Calculated properties

bismuthyl fluoride (space group Pnma) was studied in r2SCAN+rVV10, where its C44 equals 20.6 GPa, its C55 equals 31.4 GPa and its C66 equals 54.2 GPa.

B37N32H31 glass (2.405 g/cm3) was studied in r2SCAN+rVV10 (remark: a learned potential made the glass; the glass is under strong stress; this method failed its lab check; its conductivities tend to be low), where its Allen–Feldman κ at 100 K equals 0.430 W/(m K), its Allen–Feldman κ at 150 K equals 0.752 W/(m K), its Allen–Feldman κ at 200 K equals 1.05 W/(m K), its Allen–Feldman κ at 250 K equals 1.30 W/(m K), its Allen–Feldman κ at 400 K equals 1.82 W/(m K) and its Allen–Feldman κ at 500 K equals 2.04 W/(m K).

Within r²SCAN, Ti4Sb2AsP (space group P-3m1) is found to have a bulk elastic modulus of 117 GPa.

Within DD-RSH-CAM, Ti_Li in trigonal lithium metaniobate (remark: further charges may be stable) is found to have a zero-phonon line (ZPL) for hole capture at q = +2 of 3.95 eV, a Franck–Condon shift for hole capture at charge +2 of 1.23 eV, an average phonon energy ⟨ħω⟩ for hole trapping at a defect of charge +2 of 80 meV, a Huang–Rhys factor S (lower bound, hole capture, q = +2) of 15.3, a classical barrier for nonradiative hole capture in charge state +2 of 1.51 eV and a free-to-bound emission peak (radiative hole capture, initial q = +2) of 2.73 eV.

Ca2Pd3O8 (space group R-3m) was studied in r2SCAN + spin-orbit coupling (remark: The undoped crystal's own electrons and holes change the coefficient by 10 μV/K or more up to 10¹⁹ per cm³ at 900 K, and the second set's often at heavier doping and lower temperature too. Those values, of which some even have their sign reversed, hang on the gap, and on giving electrons and holes the same relaxation time. r2SCAN usually makes a gap too narrow. HSE06 gives these bands a gap of 2.78 eV; The holes are so heavy that they may hop rather than move in bands, which the calculation assumes), where its undoped Seebeck coefficient at 600 K equals -707 μV/K and its undoped Seebeck coefficient at 900 K equals -496 μV/K.

Within r²SCAN, La3Ir (space group Pnma) is found to have a DOS(E_F) (with SOC) of 0.97 per eV per atom and a spin-orbit-corrected cohesive energy E_coh of 5.01 eV atom⁻¹.

Within PBEsol, Y2NiAg (space group Amm2) is found to have a frequency of the lowest Γ-point optical mode (negative values denote imaginary frequencies) of 99.92 1/cm.

Sr2FeRhO6 (space group R-3) was studied in r2SCAN+U, where its μ_0M_s equals 0.68 T and its spin polarisation P(E_F) equals -100 %.

Within r2SCAN with HSE06 band edges, N on O's site in BaSiO3 (space group R-3m) (site 9e at 0.5 0 0) is found to have an unpaired-spin count for q = +1 of 2, an unpaired-spin count for q = 0 of 1 and an unpaired-spin count for q = -1 of 0.00.

phosphoric anhydride (space group Fdd2) was studied in r²SCAN, where its maximum e_33 over all directions equals 0.40 C/m2, its piezoelectric coefficient d_33 maximized over crystal orientation equals 17.2 pC/N, its max. shear d coefficient equals 36.4 pC/N, its absolute hydrostatic piezoelectric constant d_h equals 9.7 pC/N, its highest longitudinal piezoelectric coefficient g equals 380 mV m/N and its highest electromechanical coupling constant K² (thickness mode) equals 9.5 %.

Si_Al in Ag2Al2Te3S (space group C2) was studied in r2SCAN+rVV10 with HSE06 band edges, where its zero-phonon line (ZPL) for hole capture at q = -1 equals 1.41 eV, its Franck–Condon shift for hole capture at charge -1 equals 0.60 eV, its free-to-bound emission peak (radiative hole capture, initial q = -1) equals 0.81 eV and its photoluminescence linewidth at room temperature for recombination of a valence-band hole with the defect in charge state -1 equals 0.42 eV.

Within r2SCAN+rVV10, RhTiS3 (space group P-31m) is found to have a D_calc of 4.79 g/cm³, an energy above the convex hull of competing phases of 88 meV atom⁻¹, a cohesive energy of the solid of 5.07 eV atom⁻¹ and a density of states at the Fermi level of 0.52 per eV per atom.

Within r²SCAN, TiMn2GaC2 (space group P63/mmc) is found to have a bare Drude plasma energy of 3.06 eV, a minimum unscreened plasma energy over polarizations of 1.24 eV, an energy of the lowest-lying plasmon of 13.11 eV, a solar absorptance of an opaque sample of 46 %, a T_vis of a 10 nm film of 19 % and a hyperbolic bandwidth of 0.00 eV.

Y4C2Te (space group R-3m) was studied in r2SCAN+rVV10, where its volume-specific absorption cross-section σ_abs/V of a small sphere in H₂O (400–700 nm) equals 14 μm²/μm³ and its volume-specific absorption cross-section σ_abs/V of a small sphere in H₂O (700–1350 nm) equals 5.7 μm²/μm³.

Within r²SCAN, La6Ir4Ag (space group Cmcm) is found to have a DOS at the Fermi level of 0.54 per eV per atom.

C13H14OS (space group P-1) was studied in r2SCAN+rVV10, where its distance to the convex hull equals 139 meV atom⁻¹, its cohesive energy of the solid equals 4.89 eV atom⁻¹ and its D_calc equals 1.37 g/cm³.

Within r²SCAN, LaMn5P3 (space group Cmcm) is found to have a maximum sphere-projected spin moment of 3.22 μB, a mean spin-splitting energy over the uppermost 1 eV of the occupied bands of 0.021 eV, a mean spin splitting ⟨ΔE_s⟩ of the empty bands (lowest 1 eV) of 0.021 eV, a maximum current spin polarization of 15 % and an energy by which the best altermagnetic configuration is favored over the best non-altermagnetic one of 2.0 meV per magnetic atom.

Within r2SCAN + spin-orbit coupling, LaRu3Ga2 (space group P6/mmm) is found to have a magnetization due to electron spin of 0.26 T.

Within r2SCAN+rVV10, Rb2ZnTe2 (space group Ibam) is found to have a cell volume per atom of 38.0 Å³ per atom.

50Ta2O5·41.3ZrO2·8.7La2O3 glass was studied in r²SCAN (remark: a learned potential made the glass), where its static relative permittivity ε_r equals 23.210.

MgGaSn4 (space group P21/c) was studied in r²SCAN, where its ρλ along the worst axis equals 19.7 ×10⁻¹⁶ Ω m².

double perovskite La2CoIrO6 was studied in r2SCAN+U, where its abs(m_spin) on Co (SOC) equals 2.59 μB and its total spin moment M_spin with spin–orbit coupling (SOC) equals 3.81 μB per formula unit.

Ni2RuInC (space group P4/mmm) was studied in r²SCAN, where its imaginary part of the dielectric constant due to interband transitions at 0.5 eV equals 15, its imaginary part of the dielectric constant due to interband transitions at 0.75 eV equals 21, its imaginary part of the dielectric constant due to interband transitions at 1 eV equals 21, its imaginary part of the dielectric constant due to interband transitions at 1.25 eV equals 31, its imaginary part of the dielectric constant due to interband transitions at 1.5 eV equals 24 and its imaginary part of the dielectric constant due to interband transitions at 2 eV equals 17.

Within r2SCAN + spin-orbit coupling, Ge4Se3S (space group P-1) (remark: The undoped crystal's own electrons and holes change the coefficient by 10 μV/K or more up to 10¹⁸ per cm³ at 900 K, and the second set's often at heavier doping and lower temperature too. Those values hang on the gap, and on giving electrons and holes the same relaxation time. r2SCAN usually makes a gap too narrow. HSE06 gives these bands a gap of 1.43 eV) is found to have an undoped electrical conductivity over relaxation time along the best-conducting direction at 600 K of 0.00037 ×10¹⁸ per Ω m s, an undoped electrical conductivity over relaxation time along the best-conducting direction at 900 K of 0.025 ×10¹⁸ per Ω m s, a second-largest principal value of intrinsic σ/τ at 600 K of 0.00012 ×10¹⁸ per Ω m s, a second-largest principal value of intrinsic σ/τ at 900 K of 0.010 ×10¹⁸ per Ω m s, an undoped σ/τ along the least conducting axis at 600 K of 8.8e-05 ×10¹⁸ per Ω m s and an undoped σ/τ along the least conducting axis at 900 K of 0.0081 ×10¹⁸ per Ω m s.